Calculated properties

r²SCAN + spin-orbit coupling run on CrZnTeO6 (P-31c) finished: orbital moments (spins along [210], Cr) = -0.038 μB
HSE06 run on Pd5Te (C2/m), (010) surface, 11.9 Å film (remark: doubtful: it includes the strain energy of another functional's geometry) finished: surface energy = 1.33 J/m2
HSE06 run on BiAgCa2S4 (Fmm2), Sr substitutional on Ag finished: transition level above valence band (+1/0) = 1.31 eV, transition level below conduction band (+1/0) = 0.00 eV
r2SCAN run on In2Pt3Ca (P6/mmm) finished: mean Bader charge (Ca) = 1.48 e, mean Bader charge (Pt) = -0.88 e, mean Bader charge (In) = 0.57 e
HSE03 run on InSc2Mg (Fm-3m) finished: density of states within about 0.2 eV of the Fermi level = 0.627 states/eV per atom, mean Fermi velocity = 3.524 10⁵ m/s
r²SCAN + spin-orbit coupling run on MgSb4Te7 (P-3m1), electrons as charge carriers (remark: The undoped crystal's own electrons and holes change the coefficient by 10 μV/K or more up to 10¹⁸ per cm³ at 300 K, up to 10¹⁹ at 600 K and up to 10¹⁹ at 900 K, and the second set's often at heavier doping and lower temperature too. Those values hang on the gap, and on giving electrons and holes the same relaxation time. r2SCAN can close a real gap. HSE06 gives these bands a gap of 0.12 eV) finished: Seebeck coefficient at 300 K (doping 1e+18 per cm³) = -117 μV/K, Seebeck coefficient at 300 K (doping 1e+19 per cm³) = -79 μV/K
HSE06 + spin-orbit coupling run on IrSbSe4 (C2/m) finished: undoped conductivity over relaxation time (600 K) = 0.00098 ×10¹⁸ per Ω m s, undoped conductivity over relaxation time (900 K) = 0.040 ×10¹⁸ per Ω m s
r²SCAN with HSE06 band edges run on Ba2BiSbO6 (C2/m), Sb on Bi's site, in the growth that favours it most (remark: further charges may be stable) finished: formation energy with Fermi level in mid gap = 0.36 eV
r²SCAN+rVV10 shifted to the HSE06 gap run on Ac2PrCs3Se6 (C2/m) finished: refractive index at long wavelengths = 2.20, electronic permittivity = 4.83, refractive index at 589 nm = 2.32, birefringence at long wavelengths = 0.078, birefringence at 589 nm = 0.105, Abbe number = 12
r2SCAN run on Ti2MnCu (P4/mmm) finished: unscreened plasma energy of free electrons = 4.47 eV, least unscreened plasma energy over polarisations = 4.24 eV, lowest plasmon = 15.32 eV, sunlight absorbed by an opaque piece = 45 %, daylight through a 10 nm film = 19 %, width of hyperbolic range = 0.00 eV
rVV10 run on cubic Laves phase Co2Ta finished: energy of formation = -0.24 eV/atom
PBEsol+DMFT run on PdIrCa (Imma) finished: calculated band gap = 0.00 eV